Na2Ni3S4 (Fmmm, No. 69), element: Na by r2SCAN, harmonic => r2SCAN first phonon gap ω_top/ω_bottom (no gap = 1) 1.03, E_ZPE (r2SCAN) 38.3 meV per atom, phonon entropy at 298 K calculated with r2SCAN 283.5 J/(mol K), centroid of the Na-projected phonon DOS calculated with r2SCAN 97 1/cm, ⟨F⟩_Na (r²SCAN) 14 N/m